Computed values

PBE predicts that HfSiC2 (space group P-4m2) has a volume of the unit cell (4 atoms) of 52.25 Å³. r²SCAN predicts that Ni2In-type Zr2Al has a volume of the unit cell of 123.4 Å³, a number of formula units Z of 2 and a volume per atom of 20.57 Å³. r²SCAN+D3(BJ) gives BiBr3 (bismuth bromide) (space group R-3) a volume of the unit cell (hexagonal axes, Z = 6) of 854.2 Å³ and a volume per atom of 35.59 Å³. HSE06 gives Mg2STe (space group I-42d) a volume of the unit cell of 441.2 Å³ and a number of formula units Z of 4. PBEsol gives WMo2 (space group Fmmm) a volume of the unit cell (Z = 4) of 185.4 Å³ and a volume per atom of 15.45 Å³. PBEsol gives PtNi3SnSi (space group P3m1) a volume of the unit cell of 160.8 Å³, a number of atoms in the cell of 12 and a volume per atom of 13.40 Å³. r²SCAN predicts that Rb2La4O7 (space group R3m) has a volume of the unit cell (hexagonal axes, 39 atoms) of 736.3 Å³. r²SCAN gives CuGeSiBAs4 (space group I-4) a volume of the unit cell of 305.3 Å³ and a number of atoms in the cell of 16. r²SCAN predicts that EuNiCuP2 (space group I-4m2) has a volume of the unit cell of 151.4 Å³ and a number of atoms in the cell of 10. PET-OMat-S (machine-learned potential) predicts that MgZnS2 (space group P-4m2) has a volume of the unit cell of 86.57 Å³ and a number of atoms in the cell of 4. PBEsol predicts that wurtzite magnesium oxide has a volume of the unit cell (Z = 2) of 47.40 Å³. HSE06 predicts that Sr2Sc2O5 (space group Ima2) has a volume of the unit cell (Z = 4) of 534.6 Å³. PBEsol predicts that Li2PtCl6 (space group Fm-3m) has a volume of the unit cell (36 atoms) of 826.3 Å³. LDA gives NiGe (nickel germanide) (space group F-43m) a volume of the unit cell (8 atoms) of 137.4 Å³. r²SCAN+rVV10 predicts that NaPt2AlO6 (space group C2) has a volume of the unit cell (Z = 2) of 253.0 Å³. GFN1-xTB (tight binding) predicts that Ti4S3Se4Te (space group P3m1) (remark: doubtful: it relaxed to a cell whose proportions differ from the given one's by over 8%) has a volume of the unit cell of 222.1 Å³, a number of formula units Z of 1 and a volume per atom of 18.51 Å³.